Simulation summary

r2SCAN+rVV10 run on As2 Ba1 In2 in P2/m, no. 10 finished: −ΔE_rxn for O2 uptake = 6.33 eV per molecule, O2 uptake by weight in the first reaction step = 1.4 %
r2SCAN+rVV10 run on P2 Sb1 Se6 Tl1 in P-31c, no. 163 (remark: the crystal is unstable) finished: −ΔE_rxn for O2 uptake = 5.90 eV per molecule
r²SCAN run on Cu1 Hg1 P1 S4 in I-4, no. 82 finished: −ΔE_rxn for O2 uptake = 5.07 eV per molecule, O2 uptake by weight in the first reaction step = 6.3 %
r²SCAN run on Ca1 S4 Tm2 in Imma, no. 74, species: O2 finished: −ΔE_rxn for O2 uptake = 5.91 eV per molecule, O2 uptake by weight in the first reaction step = 6.3 %